DFT results

CuB4O7 [Cmcm] / Boltzmann equation in r2SCAN+U (remark: without scattering by spins) / ratio of the best direction's lattice thermal conductivity to the worst's at 300 K by the Boltzmann equation in r2SCAN+U: 1.49 / lattice thermal conductivity in its worst direction at 300 K by the Boltzmann equation in r2SCAN+U: 22.80 W/(m K) / mean lattice thermal conductivity in r2SCAN+U at 300 K: 28.1 W/(m K)
spinel manganese chromite / Boltzmann equation in r2SCAN+U (remark: without scattering by spins) / ratio of the best direction's lattice thermal conductivity to the worst's at 300 K by the Boltzmann equation in r2SCAN+U: 1.00 / lattice thermal conductivity in its worst direction at 300 K by the Boltzmann equation in r2SCAN+U: 36.01 W/(m K) / mean lattice thermal conductivity in r2SCAN+U at 300 K: 36.0 W/(m K)